First-principles data

Formula, Symmetry, Theory, Remark, Result
rutile SnO2, P42/mnm, PET-MAD-S 1.6 (machine-learned potential), -, volume of the unit cell (6 atoms) 72.50 Å³
Au4Sn4Sr3, Immm, r2SCAN meta-GGA, -, volume of the unit cell (22 atoms) 589.8 Å³
Ag2GeTe4Zn, I-4, r2SCAN+rVV10, -, cell volume (16 atoms) 480.5 Å³
Hf4N5Zr, I4/m, DFT (PBEsol), -, unit cell volume 229.6 Å³; number of formula units Z 2
Cu2S7Th3, P63, r2SCAN meta-GGA, -, volume of the unit cell 504.0 Å³; number of formula units Z 2
Ge2Pb3Se5, R-3m, r2SCAN+rVV10, -, unit cell volume (hexagonal axes) 779.6 Å³; number of formula units Z 3; volume per atom 25.99 Å³
RhCo3Ni2, Pm, DFT (PBEsol), doubtful: it relaxed to a cell whose proportions differ from the given one's by over 8%, conventional cell volume 66.38 Å³; number of formula units Z 1; volume per atom 11.06 Å³
BaCu2P2Zn, P-3m1, DFT (PBEsol), -, volume of the unit cell (6 atoms) 104.5 Å³
SSeSn2, R-3m, PET-MAD-S 1.6 (machine-learned potential), -, unit cell volume (hexagonal axes) 312.5 Å³; number of formula units Z 3; volume per atom 26.04 Å³
BiSbSe4Tl2, C2/m, DFT (PBEsol), -, unit cell volume (Z = 2) 450.0 Å³
CCoO6W, P21/c, r2SCAN+U+rVV10, -, unit cell volume (72 atoms) 751.7 Å³
NbS4Se2Sn2, C2/m, HSE06+D3(BJ), -, cell volume V (18 atoms) 394.6 Å³